Crystal & Symmetry & System & Method & Remark & Result \\
\hline
D019 MoRh3(30-31) & - & - & r²SCAN & - & surface formation energy 2.75 J/m² \\
BiSc3S6 & P21/m & (100) surface, ending in S over Sc and S, from the bulk band edges & HSE & - & conduction band minimum below the vacuum level 3.68 eV \\
Fm-3m NbN(100) on P-3m1 Ge2Sb2Te5(0001) & - & - & r2SCAN+rVV10 & this method failed a lab check: work of separation & work of separation W_sep 0.71 J/m² \\
LaCo4B4 & P42/n, no. 86 & - & r²SCAN & - & negative ratio of transverse to axial strain 0.27; ρ 7.33 g/cm3; bulk modulus B 216 GPa; universal anisotropy factor AU 0.21 \\
IrPd5Ni6 & Pmm2, no. 25 & - & GGA-PBEsol & - & net magnetization 0.50 μB/atom \\
K3La(AsO4)2(1 0 -1) & P21, no. 4 & outermost layer O, subsurface KO2 & r²SCAN & - & shift of the outer O atoms toward the vacuum, relative to the slab midplane -0.08 Å \\
MnPt2Cu6 & C2/m, no. 12 & - & r²SCAN & - & modulus of rigidity 60.2 GPa; Young's modulus E 162 GPa; negative ratio of transverse to axial strain 0.35; ρ 12 g/cm3; bulk modulus B 175 GPa; universal anisotropy factor AU 1.4 \\
NbV2Ru & Fm-3m, no. 225 & - & r²SCAN & - & K0 230 GPa \\
AuPS2 & Pm, no. 6 & - & r2SCAN+rVV10 & - & average on-site harmonic force constant for gold 131 N/m; average on-site harmonic force constant for phosphorus 301 N/m; average on-site harmonic force constant for sulfur 160 N/m \\
Rb2KAuO2 & Pnnm, no. 58 & - & r2SCAN+rVV10 & - & me* 1.10 m_e \\
La2CSe & R-3m, no. 166 & - & r²SCAN & - & zz component of the La electric-field-gradient tensor in its principal axis system 0.51 ×10²¹ V/m²; La quadrupolar asymmetry parameter ηQ 0.00; abs(CQ) for La 2.55 MHz; highest NQR transition frequency for La 0.547 MHz; zz component of the C electric-field-gradient tensor in its principal axis system 0.40 ×10²¹ V/m²; C quadrupolar asymmetry parameter ηQ 0.00 \\
LaBi2F11 & Ibam, no. 72 & - & r²SCAN & - & CIE L* 23; redness (a*) -4; color parameter b* -10; CIE 1976 a,b chroma 10 \\
C8H8HoNO9 & P-1 & - & r2SCAN+rVV10 shifted to the HSE06 gap & - & n(589 nm) at 15° from the a axis 1.53; RI at 589 nm (vibration direction 53° from b) 1.84; n (λ = 589 nm, E at 33° to c) 1.87 \\
Ti2Rh3Ge & Cmmm & - & r²SCAN & - & ε″ (interband, 0.5 eV) 29; ε″ (interband, 0.75 eV) 31; ε″ (interband, 1 eV) 24; ε″ (interband, 1.25 eV) 26; ε″ (interband, 1.5 eV) 24; ε″ (interband, 2 eV) 24 \\
Rb4Sr3UO8 & R-3m & - & r²SCAN & - & U–O nearest-neighbor distance 2.12 Å; Sr–O nearest-neighbor distance 2.46 Å; Rb–O nearest-neighbor distance 2.87 Å \\
Ba2Si & Pnma, no. 62 & Na-for-Ba substitution, site 4c at 0.15 0.25 0.58, in the growth that favours it most & r2SCAN with HSE06 band edges & - & defect formation energy at the valence band maximum (q = 0) 0.68 eV; defect formation energy at the valence band maximum (q = -1) 0.69 eV \\
AgCN & R3m, no. 160 & - & r2SCAN+rVV10 & - & volume per atom 16.7 Å³/atom \\
BiGeF7 & P21, no. 4 & - & r²SCAN & - & √⟨u_a²⟩ of F at 298 K 0.128 Å; √⟨u_b²⟩ of F at 298 K 0.134 Å; r.m.s. amplitude of thermal vibration of F along the c-axis at T = 298 K 0.120 Å \\
AlInS2 & R3m, no. 160 & - & LDA & - & K0 65 GPa \\
Ga2Te2S & Cc, no. 9 & - & r2SCAN+rVV10 & - & K0 30 GPa \\
NiAlF5 & Immm, no. 71 & - & r2SCAN+U & - & hydrostatic pressure coefficient of the energy gap 10.5 meV/GPa; calculated dE_g/d ln V -1.24 eV; calculated logarithmic volume derivative of the minimum direct bandgap -1.31 eV; d ln μ/d ln V of the magnetic moment μ 0.02; bulk modulus B 119 GPa \\
Cd2AuAg & Fm-3m, no. 225 & - & LDA+SOC & - & average DOS within approximately ±0.2 eV of the Fermi level 0.244 states/eV per atom; Fermi velocity averaged over the Fermi surface 14.44 10⁵ m/s \\
Al0.754In0.246P & F-43m, no. 216 & random solid solution & r2SCAN+rVV10 & - & E_mix 8.2 meV per atom; mixing enthalpy interaction parameter 0.088 eV per shared site; ρ 3.07 g/cm3; relative volume deviation from Vegard's law -0.4 % \\
NaBa2N & R3m & - & r²SCAN & - & ΔHf -0.43 eV/atom \\
Pd6ZnBi & P4/mmm, no. 123 & - & r²SCAN & - & calculated E_gap with SO coupling 0.00 eV \\
BaSrTi2O6 & I4mm & (100) surface, ending in half a plane of O over BaSrTi2O2 & r²SCAN & - & surface formation energy 1.22 J/m² \\
AgIn5Te4Se4 & P-42m, no. 111 & - & r2SCAN+rVV10 and r2SCAN & - & electron Fröhlich parameter αe 0.302; binding energy of the electron polaron 5.8 meV; conduction-band polaron mass 0.11 m_e; Fröhlich α (holes) 1.06; binding energy E_pol of a hole polaron 21 meV; mean energy of the longitudinal polar phonons 19 meV \\
Rh4Cu & I4/m & (110) surface, 8.4 Å film & HSE & - & E_vac − EF 4.59 eV \\
Sr2TeF2 & I4/mmm, no. 139 & at 300 K & r²SCAN & - & median phonon MFP for thermal transport 14 nm; median group velocity vg of the heat carriers 2.2 km s⁻¹; median lifetime of heat-carrying phonons 6.5 ps \\
Ta3W & Pm-3n & - & r²SCAN & - & reflectance at a wavelength of 450 nm 57 %; reflectance at a wavelength of 550 nm 59 %; reflectance at a wavelength of 633 nm 57 %; reflectance at a wavelength of 650 nm 58 % \\
Sr4RhBr3 & P2/c & - & r2SCAN+rVV10 & - & plasma frequency 0.73 eV; square root of the mean-square Fermi velocity 1.97 ×10⁵ m/s; figure of merit ρ0λ 196 ×10⁻¹⁶ Ω m²; minimum plasma frequency 0.55 eV; maximum plasma energy ħω_p 0.95 eV; resistivity × MFP along the best axis 129 ×10⁻¹⁶ Ω m² \\
BaMg2AgSi & I4mm, no. 107 & - & r²SCAN & - & reflectance at a wavelength of 450 nm 54 %; reflectance at a wavelength of 550 nm 58 %; reflectance at a wavelength of 633 nm 50 %; reflectance at a wavelength of 650 nm 50 % \\